{"formula": "CuMoO4 (copper molybdate)", "sg": "No. 2", "xc": "r²SCAN shifted to the HSE06 gap", "RI (long-wavelength limit)": 2.28, "ε_inf": 5.20, "589 nm refractive index": 2.38, "birefringence in the long-wavelength limit": 0.351, "birefringence value (Δn) at λ = 589 nm": 0.432, "Abbe value": 16}
{"formula": "Pt4SeS3", "sg": "P-4m2", "xc": "r²SCAN shifted to the HSE06 gap", "RI (long-wavelength limit)": 3.32, "ε_inf": 11.0, "589 nm refractive index": 3.86, "birefringence in the long-wavelength limit": 0.569, "birefringence value (Δn) at λ = 589 nm": 1.016, "E_onset (direct absorption, α = 1/μm) [eV]": 1.99}
{"formula": "Na2TlYCl6", "sg": "R-3", "xc": "r²SCAN shifted to the HSE06 gap + SOC", "RI (long-wavelength limit)": 1.72, "ε_inf": 2.96, "589 nm refractive index": 1.75, "birefringence in the long-wavelength limit": 0.006, "birefringence value (Δn) at λ = 589 nm": 0.007, "Abbe value": 30}
{"formula": "Y2OTe2", "sg": "No. 72", "xc": "r²SCAN+rVV10 shifted to the HSE06 gap", "RI (long-wavelength limit)": 2.86, "ε_inf": 8.15, "589 nm refractive index": 3.56, "birefringence in the long-wavelength limit": 0.210, "birefringence value (Δn) at λ = 589 nm": 1.143, "E_onset (direct absorption, α = 1/μm) [eV]": 2.05}
{"formula": "C18H22N2O4", "sg": "P-1", "xc": "r²SCAN+rVV10 shifted to the HSE06 gap", "RI (long-wavelength limit)": 1.69, "ε_inf": 2.85, "589 nm refractive index": 1.71, "birefringence in the long-wavelength limit": 0.279, "birefringence value (Δn) at λ = 589 nm": 0.302, "Abbe value": 38}
{"formula": "Li3Ge3P7", "sg": "No. 11", "xc": "r²SCAN shifted to the HSE06 gap", "RI (long-wavelength limit)": 3.00, "ε_inf": 9.01, "589 nm refractive index": 3.44, "birefringence in the long-wavelength limit": 0.272, "birefringence value (Δn) at λ = 589 nm": 0.395, "E_onset (direct absorption, α = 1/μm) [eV]": 1.90}
{"formula": "CaSn4Se5", "sg": "No. 71", "xc": "r²SCAN shifted to the HSE06 gap + SOC", "RI (long-wavelength limit)": 5.01, "ε_inf": 25.1, "589 nm refractive index": 4.81, "birefringence in the long-wavelength limit": 1.038, "birefringence value (Δn) at λ = 589 nm": 0.426, "E_onset (direct absorption, α = 1/μm) [eV]": 0.37}
{"formula": "Cd2At3Br", "sg": "No. 25", "xc": "r²SCAN shifted to the HSE06 gap + SOC", "RI (long-wavelength limit)": 2.32, "ε_inf": 5.38, "589 nm refractive index": 2.55, "birefringence in the long-wavelength limit": 0.133, "birefringence value (Δn) at λ = 589 nm": 0.272, "E_onset (direct absorption, α = 1/μm) [eV]": 1.40}
{"formula": "BaAu2Te2", "sg": "No. 141", "xc": "r²SCAN+rVV10 shifted to the HSE06 gap", "RI (long-wavelength limit)": 2.62, "ε_inf": 6.88, "589 nm refractive index": 2.89, "birefringence in the long-wavelength limit": 0.223, "birefringence value (Δn) at λ = 589 nm": 0.292, "E_onset (direct absorption, α = 1/μm) [eV]": 1.84}
{"formula": "Co3TeO6 (tricobalt tellurate)", "sg": "No. 15", "xc": "r²SCAN+U shifted to the HSE06 gap", "RI (long-wavelength limit)": 2.02, "ε_inf": 4.08, "589 nm refractive index": 2.08, "birefringence in the long-wavelength limit": 0.047, "birefringence value (Δn) at λ = 589 nm": 0.051, "Abbe value": 23}
{"formula": "Na3TcBr7", "sg": "No. 8", "xc": "r²SCAN+rVV10 shifted to the HSE06 gap", "RI (long-wavelength limit)": 2.05, "ε_inf": 4.21, "589 nm refractive index": 2.29, "birefringence in the long-wavelength limit": 0.067, "birefringence value (Δn) at λ = 589 nm": 0.236, "E_onset (direct absorption, α = 1/μm) [eV]": 2.36}
{"formula": "Ag2Ga2SeS3", "sg": "No. 5", "xc": "r²SCAN shifted to the HSE06 gap", "RI (long-wavelength limit)": 2.49, "ε_inf": 6.19, "589 nm refractive index": 2.73, "birefringence in the long-wavelength limit": 0.071, "birefringence value (Δn) at λ = 589 nm": 0.089, "E_onset (direct absorption, α = 1/μm) [eV]": 2.18}
{"formula": "AgPtF5", "sg": "No. 15", "xc": "r²SCAN shifted to the HSE06 gap", "RI (long-wavelength limit)": 2.23, "ε_inf": 4.99, "589 nm refractive index": 1.91, "birefringence in the long-wavelength limit": 0.346, "birefringence value (Δn) at λ = 589 nm": 0.338, "E_onset (direct absorption, α = 1/μm) [eV]": 1.35}
{"formula": "Cs2PoOF4", "sg": "No. 63", "xc": "r²SCAN shifted to the HSE06 gap", "RI (long-wavelength limit)": 1.61, "ε_inf": 2.60, "589 nm refractive index": 1.63, "birefringence in the long-wavelength limit": 0.040, "birefringence value (Δn) at λ = 589 nm": 0.045, "Abbe value": 47}
{"formula": "In2SiSe3", "sg": "P-1", "xc": "r²SCAN+rVV10 shifted to the HSE06 gap", "RI (long-wavelength limit)": 3.21, "ε_inf": 10.3, "589 nm refractive index": 3.73, "birefringence in the long-wavelength limit": 0.445, "birefringence value (Δn) at λ = 589 nm": 0.342, "E_onset (direct absorption, α = 1/μm) [eV]": 1.18}
{"formula": "NpMoO4(OH)2", "sg": "No. 2", "xc": "r²SCAN shifted to the HSE06 gap", "RI (long-wavelength limit)": 2.50, "ε_inf": 6.24, "589 nm refractive index": 3.30, "birefringence in the long-wavelength limit": 0.695, "birefringence value (Δn) at λ = 589 nm": 1.515, "E_onset (direct absorption, α = 1/μm) [eV]": 2.00}